| Formula | Symmetry | Method | Volume per atom [Å^3/atom] |
|---|---|---|---|
| IrMgTaZn | #216 | r2SCAN | 16 |
| Co5CuPt | #107 | EAM (force field) | 12 |
| CdSe2Te2Zn3 | #38 | LDA | 26 |
| Sc3Pd3In2Sn | Amm2 | r2SCAN | 19 |
| Cd2HgSTe2 | Cm | r2SCAN | 32 |
| La12Mn5C15 | P-62m | r2SCAN | 18 |
| SrNi5P2 | Immm | r2SCAN | 14 |
| PbCdSeTe | R3m | PET-OMAD-S (machine-learned potential) | 28 |
| Ga2Al3N5 | Imm2 | CHGNet 0.3.0 (machine-learned potential) | 11 |
| Bi2GaIn | #122 | r2SCAN | 35 |
| Ti6WIr5 | Cmmm | r2SCAN | 15 |
| Pb5Ge2S5Se2 | R3m | MACE-MPA-0 (machine-learned potential) | 26 |